* Ca3Y2Mg4 (P-3m1, No. 164): r2SCAN meta-GGA enthalpy of formation 0.0 eV/atom
* Ba2V2O7 (C2/m, No. 12), mobile holes (h⁺): r2SCAN with spin–orbit coupling Seebeck coefficient (1e+18 cm⁻³ doping, 900 K) 834 μV K⁻¹, Seebeck coefficient (1e+19 cm⁻³ doping, 900 K) 635 μV K⁻¹, Seebeck coefficient (1e+20 cm⁻³ doping, 900 K) 437 μV K⁻¹, Seebeck coefficient (1e+21 cm⁻³ doping, 900 K) 241 μV K⁻¹
* LaAgZn (Imm2): r2SCAN meta-GGA mean atoms-in-molecules (AIM) charge on La 1.38 e, mean atoms-in-molecules (AIM) charge on Ag -0.89 e, mean atoms-in-molecules (AIM) charge on Zn -0.49 e
* Zn5SeS4 (I-4m2, No. 119): HSE06 hybrid DFT calculated lowest direct bandgap 3.05 eV, calculated band-gap energy (incl. SOC) 2.99 eV
* RuSeTe (P2_1/c, No. 14), (100) surface plane, slab thickness = 12.3 Å: r2SCAN meta-GGA surface energy σ 0.8 J m-2
* Cr3TeI6Br (P3m1, No. 156): r2SCAN+U+rVV10 size of the spin moment per chromium atom with spin-orbit interaction included 3.27 Bohr magnetons, size of the spin moment per tellurium atom with spin-orbit interaction included 0.36 Bohr magnetons, net spin magnetisation including spin-orbit coupling 9.07 μB per formula unit
* La4Sc3InO12 (P-1, No. 2): MACE-MPA-0 (machine-learned potential) arithmetic mean of the Voigt and Reuss shear moduli 72.78 GPa, VRH Young's modulus 188.3 GPa, Poisson's ratio (Hill) 0.294, isotropic aggregate VP 6.435 km s⁻¹, S-wave velocity of the polycrystalline material 3.477 km s⁻¹, θD^el 482.2 K
* ScPuO5 (C2/c, No. 15): r2SCAN meta-GGA average volume per atom 14 A^3/atom